Simulation summary

Within DFT (r2SCAN), monoclinic potassium thallium uranium oxide (KTl7U2O10) [Cm] is found to have a unit cell volume (Z = 2) of 777.6 Å³ and a volume per atom of 19.44 Å³.
Within DFT (PBEsol), Ga3Al2P5 [C2] is found to have a volume of the conventional unit cell of 405.2 Å³, a number of formula units Z of 2 and a volume per atom of 20.26 Å³.
Within r2SCAN+rVV10, trigonal IrPCl2 [P3m1] is found to have a unit cell volume of 80.12 Å³ and a number of formula units Z of 1.
orthorhombic intermetallic Ba2Ir3 [Cmce] was studied in DFT (r2SCAN), where its volume of the unit cell equals 497.8 Å³, its number of formula units Z equals 4 and its volume per atom equals 24.89 Å³.
orthorhombic intermetallic VFe2Sn3 [Cmmm] was studied in PET-OMat-S (machine-learned potential), where its volume of the conventional unit cell equals 225.2 Å³ and its number of formula units Z equals 2.
Within DFT (PBEsol), monoclinic zirconium titanium tantalum silicide (ZrTiTa4Si12) [P2] is found to have a unit-cell volume of 260.8 Å³, a number of atoms in the cell of 18 and a volume per atom of 14.49 Å³.
tetragonal strontium copper oxide (Sr2CuO4) [I4/mmm] was studied in HISS, where its conventional cell volume equals 178.8 Å³ and its number of atoms in the cell equals 14.
Ba2InNbO6 [Fm-3m] was studied in DFT (PBEsol), where its unit cell volume equals 565.3 Å³ and its number of atoms in the cell equals 40.
Sc3AlO6 [R3] was studied in DFT (PBEsol), where its unit cell volume (hexagonal axes, 30 atoms) equals 322.1 Å³.
Within DFT (PBEsol), CdHgZnTe3 [P3m1] is found to have a cell volume V (6 atoms) of 193.2 Å³.
Within DFT (PBEsol), monoclinic cesium rubidium potassium iodide (CsRbK4I6) [C2/m] is found to have a unit cell volume of 1104 Å³ and a number of formula units Z of 2.
hexagonal cesium chromium selenide (CsCr3Se3) [P63/m] was studied in DFT (r2SCAN), where its volume of the conventional unit cell equals 365.7 Å³ and its number of atoms in the cell equals 14.
Within DFT (r2SCAN), GdFeB4 [Pbam] is found to have a volume of the unit cell of 234.5 Å³ and a number of atoms in the cell of 24.
Within DFT (r2SCAN), pyrochlore Y2V2O7 is found to have a cell volume of 999.7 Å³ and a number of atoms in the cell of 88.
monoclinic intermetallic IrPtRh2 [P2/m] was studied in MACE-MPA-0 (machine-learned potential), where its unit cell volume equals 58.02 Å³ and its number of formula units Z equals 1.
Within DFT (r2SCAN), rhombohedral KYHf3CN4 [R3m] is found to have a conventional cell volume (hexagonal axes) of 414.3 Å³, a number of atoms in the cell of 30 and a volume per atom of 13.81 Å³.
ScMgAg [P4/mmm] was studied in DFT (r2SCAN), where its conventional cell volume (6 atoms) equals 123.8 Å³ and its volume per atom equals 20.63 Å³.
monoclinic Ba4In4As3P [Pm] was studied in DFT (PBEsol), where its cell volume equals 365.6 Å³ and its number of formula units Z equals 1.
tetragonal intermetallic IrAl2 [P4/mmm] was studied in MACE-MPA-0 (machine-learned potential), where its volume of the unit cell (3 atoms) equals 51.04 Å³ and its volume per atom equals 17.01 Å³.
Within DFT (r2SCAN), orthorhombic titanium tungsten carbide (Ti3WC4) [Cmmm] is found to have a volume of the unit cell (16 atoms) of 162.1 Å³.
Within DFT (r2SCAN), Hf4PbGeAs6 [I-42m] is found to have a unit cell volume (Z = 2) of 474.4 Å³.
cubic intermetallic ScZrRuFe [F-43m] was studied in MACE-MPA-0 (machine-learned potential), where its unit cell volume (16 atoms) equals 264.2 Å³.
Within DFT (r2SCAN), monoclinic Na3Ag(PO4)2 [C2/m] is found to have a cell volume (Z = 2) of 331.8 Å³ and a volume per atom of 11.85 Å³.
orthorhombic CaZn3PS2Cl [Immm] was studied in DFT (r2SCAN), where its cell volume (16 atoms) equals 305.6 Å³.
Y3CoPd2Pb3 [P-62m] was studied in DFT (r2SCAN), where its cell volume V (Z = 1) equals 195.8 Å³.
Ta3C2 [P-3m1] was studied in DFT (r2SCAN), where its unit cell volume (Z = 4) equals 255.2 Å³ and its volume per atom equals 12.76 Å³.
tetragonal intermetallic GdCuAl3 [I4mm] was studied in DFT (r2SCAN), where its unit cell volume (Z = 2) equals 182.6 Å³.
Within DFT (PBEsol), tetragonal GaAl3N2Sb2 [P-4m2] is found to have a cell volume V of 143.4 Å³ and a number of formula units Z of 1.
Within DFT (PBE), Ca3SbVO7 [I4mm] is found to have a cell volume V of 313.5 Å³ and a number of formula units Z of 2.
Within DFT (LDA), trigonal Pb5Ge2Si5 [P3m1] is found to have a cell volume (Z = 1) of 311.6 Å³.
Within DFT (PBE), trigonal cobalt aluminum silicide (Co2AlSi2) [P-3m1] is found to have a unit cell volume (5 atoms) of 61.86 Å³ and a volume per atom of 12.37 Å³.
trigonal zirconium molybdenum nitride (ZrMoN2) [P-3m1] was studied in DFT (PBEsol), where its unit-cell volume equals 43.35 Å³, its number of atoms in the cell equals 4 and its volume per atom equals 10.84 Å³.